[r2SCAN+rVV10] ZrHf2S6 (space group C2/m): shortest Hf–S bond length = 2.54 Å, shortest Zr–S bond length = 2.56 Å
[DFT (r2SCAN)] CrFe7Al4 (space group P-3m1): Fe–Fe nearest-neighbor distance = 2.41 Å, shortest Fe–Al bond length = 2.46 Å, shortest Cr–Fe bond length = 2.51 Å
[r2SCAN+rVV10] RbHIBr (space group Pm): shortest H–Br bond length = 1.63 Å, shortest H–I bond length = 2.01 Å, shortest Rb–Br bond length = 3.55 Å
[DFT (r2SCAN)] K3Ga2P3O12 (space group Pna21): shortest P–O bond length = 1.49 Å, shortest Ga–O bond length = 1.81 Å, shortest K–O bond length = 2.65 Å
[DFT (r2SCAN)] Li2PbMgCl6 (space group R3): shortest Li–Cl bond length = 2.45 Å, shortest Mg–Cl bond length = 2.52 Å, shortest Pb–Cl bond length = 2.84 Å
[r2SCAN+rVV10] ordered MgTe0.5Se0.5 (space group Cm): shortest Mg–Se bond length = 2.57 Å, shortest Mg–Te bond length = 2.76 Å
[r2SCAN+U] PuAg3I2Cl6 (space group C2/m): shortest Pu–Cl bond length = 2.62 Å, shortest Ag–Cl bond length = 2.77 Å, shortest Ag–I bond length = 2.79 Å
[DFT (r2SCAN)] Nd3NiGaS7 (space group P63): shortest Ga–S bond length = 2.24 Å, shortest Ni–S bond length = 2.45 Å, shortest Nd–S bond length = 2.84 Å
[DFT (r2SCAN)] SnGa2Sc (space group P4/mmm): shortest Ga–Sn bond length = 3.00 Å, shortest Sc–Ga bond length = 3.00 Å
[r2SCAN+rVV10] Ba2CuO2I2 (space group I4/mmm): shortest Cu–O bond length = 2.07 Å, shortest Ba–O bond length = 2.74 Å, shortest Ba–I bond length = 3.45 Å
[DFT (r2SCAN)] Ga3Fe5 (space group Cmmm): shortest Fe–Ga bond length = 2.52 Å, Fe–Fe nearest-neighbor distance = 2.57 Å
[r2SCAN+rVV10] C9H10O4 (space group P-1): shortest H–O bond length = 1.02 Å, shortest C–H bond length = 1.08 Å, shortest C–O bond length = 1.24 Å, C–C nearest-neighbor distance = 1.38 Å
[DFT (r2SCAN)] CdAg3Cl6 (space group P21/c): shortest Ag–Cl bond length = 2.55 Å, shortest Cd–Cl bond length = 2.59 Å
[DFT (r2SCAN)] Y4GeCSb (space group Cmcm): shortest Y–C bond length = 2.37 Å, shortest Y–Ge bond length = 3.02 Å, shortest Y–Sb bond length = 3.06 Å
[DFT (r2SCAN)] monoclinic NaSbS2 (space group C2/c): shortest Sb–S bond length = 2.45 Å, shortest Na–S bond length = 2.92 Å
[r2SCAN+rVV10] Ga2La2Se (space group R-3m): Ga–Ga nearest-neighbor distance = 2.52 Å, shortest La–Se bond length = 3.08 Å
[r2SCAN+rVV10] InAsSe3 (space group C2/m): shortest As–Se bond length = 2.44 Å, shortest In–Se bond length = 2.64 Å
[DFT (r2SCAN)] Ba(ClO4)2·3H2O (space group P63/m): shortest H–O bond length = 0.97 Å, shortest Cl–O bond length = 1.44 Å, shortest Ba–O bond length = 2.91 Å
[DFT (r2SCAN)] Pt3MnO6 (space group Cmmm): shortest Pt–O bond length = 1.98 Å, shortest Mn–O bond length = 2.20 Å
[DFT (r2SCAN)] Ga2Y3Ca (space group Pmc21): shortest Y–Ga bond length = 2.98 Å, shortest Ca–Ga bond length = 3.15 Å
[r2SCAN+rVV10] C19H15ClN2O (space group P-1): shortest C–H bond length = 1.08 Å, shortest C–N bond length = 1.29 Å, C–C nearest-neighbor distance = 1.36 Å, shortest C–O bond length = 1.36 Å, N–N nearest-neighbor distance = 1.36 Å, shortest C–Cl bond length = 1.74 Å
[r2SCAN+rVV10] Tl3Tb2SbSe6 (space group C2/m): shortest Sb–Se bond length = 2.87 Å, shortest Tb–Se bond length = 2.87 Å, shortest Tl–Se bond length = 3.27 Å
[r2SCAN+U] TaMnNiO6 (space group P42nm): shortest Mn–O bond length = 1.87 Å, shortest Ni–O bond length = 1.92 Å, shortest Ta–O bond length = 1.96 Å
[DFT (r2SCAN)] CmCuZnP2 (space group P3m1): shortest Cu–P bond length = 2.39 Å, shortest Zn–P bond length = 2.40 Å, Cm–P nearest-neighbor distance = 2.82 Å
[DFT (r2SCAN)] IrSc3O6 (space group R-3): shortest Ir–O bond length = 2.05 Å, shortest Sc–O bond length = 2.06 Å
[r2SCAN+rVV10] RhY3Te (space group P21/m): shortest Y–Rh bond length = 2.80 Å, shortest Y–Te bond length = 3.09 Å
[DFT (r2SCAN)] Al6Ag12Mg (space group R-3): shortest Ag–Al bond length = 2.76 Å, shortest Mg–Ag bond length = 2.90 Å
[r2SCAN+U] Cs2ZnV3F12 (space group R-3m): shortest V–F bond length = 1.96 Å, shortest Zn–F bond length = 2.02 Å, shortest Cs–F bond length = 3.17 Å
[r2SCAN+rVV10] Rb3BrCl6 (space group Pbam): shortest Br–Cl bond length = 2.41 Å, Cl–Cl nearest-neighbor distance = 3.10 Å, shortest Rb–Cl bond length = 3.30 Å
[r2SCAN+U] Al2NiO4 (space group Imma): shortest Al–O bond length = 1.78 Å, shortest Ni–O bond length = 2.02 Å
[DFT (r2SCAN)] SnRu2Mg (space group P4/mmm): shortest Mg–Ru bond length = 2.73 Å, shortest Ru–Sn bond length = 2.73 Å
[DFT (r2SCAN)] InPd3 (space group Pmmn): Pd–Pd nearest-neighbor distance = 2.78 Å, shortest Pd–In bond length = 2.79 Å